DFT results

crystal  space group  theory  result
alpha-LiGaO2  R-3m  HSE06 hybrid DFT  unit cell volume (hexagonal axes, Z = 3) 105.5 Å³
Mn2RuOs  Fm-3m  r2SCAN meta-GGA  unit cell volume 214.7 Å³; number of atoms in the cell 16
La2RuPdN  P4/mmm  r2SCAN meta-GGA  unit cell volume (5 atoms) 104.4 Å³
In3BP4  P-4m2  revTPSS  unit cell volume 174.2 Å³; number of formula units Z 1
BaGeS3  P21/c  r2SCAN+rVV10  unit cell volume (Z = 8) 1060 Å³; volume per atom 26.51 Å³
EuMg2Ag  Cmcm  GGA-PBEsol  unit cell volume 391.6 Å³; number of formula units Z 4
Au3PSSe3  Cm  MN15  unit cell volume 370.5 Å³; number of formula units Z 2
AuAgSn2  P-3m1  vdW-DF-cx  unit cell volume (4 atoms) 92.73 Å³